Calculated properties

At the HSE06 + SOC level, the indium sulfide In4S3 in Pnnm, #58 shows a undoped conductivity over relaxation time (600 K) of 0.00017 ×10¹⁸ per Ω m s and a undoped conductivity over relaxation time (900 K) of 0.0093 ×10¹⁸ per Ω m s.